Computed values

monoclinic zirconium triselenide [P2_1/m] by r2SCAN+SOC (remark: The undoped crystal's own electrons and holes change the coefficient by 10 μV/K or more up to 10¹⁸ per cm³ at 600 K and up to 10¹⁹ at 900 K, and the second set's often at heavier doping and lower temperature too. Those values, of which some even have their sign reversed, hang on the gap, and on giving electrons and holes the same relaxation time. r2SCAN usually makes a gap too narrow. HSE06 gives these bands a gap of 0.93 eV) -> intrinsic conductivity per unit relaxation time (σ/τ) along the best-conducting principal axis at T = 300 K 0.00016 ×10¹⁸ per Ω m s, intrinsic conductivity per unit relaxation time (σ/τ) along the best-conducting principal axis at T = 600 K 0.12 ×10¹⁸ per Ω m s, intrinsic conductivity per unit relaxation time (σ/τ) along the best-conducting principal axis at T = 900 K 1.4 ×10¹⁸ per Ω m s, σ2/τ (undoped, 300 K) 9.1e-05 ×10¹⁸ per Ω m s, σ2/τ (undoped, 600 K) 0.054 ×10¹⁸ per Ω m s, σ2/τ (undoped, 900 K) 0.54 ×10¹⁸ per Ω m s
triclinic LiMoS2 [P-1] by r2SCAN+SOC (remark: The undoped crystal's own electrons and holes change the coefficient by 10 μV/K or more up to 10¹⁹ per cm³ at 900 K, and the second set's often at heavier doping and lower temperature too. Those values hang on the gap, and on giving electrons and holes the same relaxation time. r2SCAN usually makes a gap too narrow. HSE06 gives these bands a gap of 1.59 eV) -> electrical conductivity per relaxation time σ/τ of the undoped material at 600 K 0.00025 ×10¹⁸ per Ω m s, electrical conductivity per relaxation time σ/τ of the undoped material at 900 K 0.014 ×10¹⁸ per Ω m s
orthorhombic IrPTe [Pbca] by HSE06+SOC -> electrical conductivity per relaxation time σ/τ of the undoped material at 900 K 0.00091 ×10¹⁸ per Ω m s
orthorhombic PtSnSe [Pca2_1] by r2SCAN+SOC (remark: The undoped crystal's own electrons and holes change the coefficient by 10 μV/K or more up to 10¹⁹ per cm³ at 600 K and up to 10²⁰ at 900 K, and the second set's often at heavier doping and lower temperature too. Those values, of which some even have their sign reversed, hang on the gap, and on giving electrons and holes the same relaxation time. r2SCAN usually makes a gap too narrow. HSE06 gives these bands a gap of 0.67 eV) -> a-axis electrical conductivity per relaxation time σ/τ of the undoped material at 300 K 0.00041 ×10¹⁸ per Ω m s, a-axis electrical conductivity per relaxation time σ/τ of the undoped material at 600 K 0.11 ×10¹⁸ per Ω m s, a-axis electrical conductivity per relaxation time σ/τ of the undoped material at 900 K 0.89 ×10¹⁸ per Ω m s, intrinsic b-axis conductivity per unit relaxation time (σb/τ) at T = 300 K 0.00044 ×10¹⁸ per Ω m s, intrinsic b-axis conductivity per unit relaxation time (σb/τ) at T = 600 K 0.12 ×10¹⁸ per Ω m s, intrinsic b-axis conductivity per unit relaxation time (σb/τ) at T = 900 K 1.1 ×10¹⁸ per Ω m s
Nb2Rh2GaSb [I-42d] by r2SCAN+SOC (remark: The undoped crystal's own electrons and holes change the coefficient by 10 μV/K or more up to 10¹⁸ per cm³ at 600 K and up to 10¹⁹ at 900 K, and the second set's often at heavier doping and lower temperature too. Those values, of which some even have their sign reversed, hang on the gap, and on giving electrons and holes the same relaxation time. HSE06 gives these bands a gap of 0.91 eV) -> electrical conductivity per relaxation time σ/τ of the undoped material at 300 K 8.6e-05 ×10¹⁸ per Ω m s, electrical conductivity per relaxation time σ/τ of the undoped material at 600 K 0.040 ×10¹⁸ per Ω m s, electrical conductivity per relaxation time σ/τ of the undoped material at 900 K 0.42 ×10¹⁸ per Ω m s
tetragonal Cd3BeTe4 [I-42m] by HSE06+SOC -> a-axis electrical conductivity per relaxation time σ/τ of the undoped material at 900 K 5.3e-05 ×10¹⁸ per Ω m s, conductivity-to-relaxation-time ratio (undoped, c direction, 900 K) 4.9e-05 ×10¹⁸ per Ω m s
tetragonal Ti3Ni4Bi2Sb2 [I-42m] by HSE06+SOC -> electrical conductivity per relaxation time σ/τ of the undoped material at 300 K 1.6e-05 ×10¹⁸ per Ω m s, electrical conductivity per relaxation time σ/τ of the undoped material at 600 K 0.020 ×10¹⁸ per Ω m s, electrical conductivity per relaxation time σ/τ of the undoped material at 900 K 0.27 ×10¹⁸ per Ω m s
monoclinic lanthanum pentaphosphide [P2_1/m] by r2SCAN+SOC (remark: The undoped crystal's own electrons and holes change the coefficient by 10 μV/K or more up to 10¹⁸ per cm³ at 300 K, up to 10¹⁹ at 600 K and up to 10²⁰ at 900 K, and the second set's often at heavier doping and lower temperature too. Those values, of which some even have their sign reversed, hang on the gap, and on giving electrons and holes the same relaxation time. r2SCAN usually makes a gap too narrow. HSE06 gives these bands a gap of 0.61 eV) -> undoped electrical conductivity over relaxation time along the third principal axis at 300 K 0.0036 ×10¹⁸ per Ω m s, undoped electrical conductivity over relaxation time along the third principal axis at 600 K 0.19 ×10¹⁸ per Ω m s, undoped electrical conductivity over relaxation time along the third principal axis at 900 K 0.83 ×10¹⁸ per Ω m s